* Pnma Ni2Si(101) on Pnma SrHfO3(001): r2SCAN+rVV10 with HSE06 band edges (remark: this method failed a lab check: a barrier's change between two metals on one substrate) n-type barrier height 1.99 eV, p-type barrier height 3.76 eV
* BAs(110) with a Pt2Si(112) overlayer: r2SCAN+rVV10 with HSE06 band edges (remark: this method failed a lab check: a barrier's change between two metals on one substrate) n-type barrier height 1.38 eV, p-type barrier height 0.37 eV
* Bi2Al4O9(001) with a Ni3Sn4(100) overlayer: r2SCAN+rVV10 with HSE06 band edges (remark: this method failed a lab check: a barrier's change between two metals on one substrate) n-type barrier height 1.21 eV, p-type barrier height 2.65 eV
* NiSi2(110)/single-layer WSSe (Se side down) junction: r2SCAN+rVV10 with HSE06 band edges (remark: this method failed a lab check: a barrier's change between two contacts, against spectra) n-type barrier height 1.469 eV, p-type barrier height 0.461 eV
* C49-TiSi2 on Si(001), with segregated S: r2SCAN with HSE06 band edges (remark: this method failed its lab check) n-type barrier height 0.45 eV, p-type barrier height 0.67 eV
* GaN(0001)–Mo2C interface: r2SCAN with HSE06 band edges (remark: this method failed its lab check) n-type barrier height 1.57 eV, p-type barrier height 1.59 eV
* Pm-3m ZrRh3(110) on F-43m AlAs(110): r2SCAN+rVV10 with HSE06 band edges (remark: this method failed a lab check: a barrier's change between two metals on one substrate) n-type barrier height 0.900 eV, p-type barrier height 1.08 eV
* ZnO(11−20) (wurtzite type) covered by Cu(001): r2SCAN+rVV10 with HSE06 band edges n-type barrier height 0.214 eV [measured: Cu on ZnO: Schottky barrier for electrons 0.45 eV (300 K, n-type, highest reported value)]